DFT results

compound & symmetry & system & theory & electronic heat capacity coefficient γ [mJ/(mol K²)] \\
\hline
trigonal NbMo$_{3}$Se$_{7}$Te & P3m1, No. 156 & under biaxial strain of +2% in the (0001) plane & PBEsol+DMFT & 8.72 \\
HfVSe2Te2 & P2/m & - & PBEsol+DMFT & 40.176 \\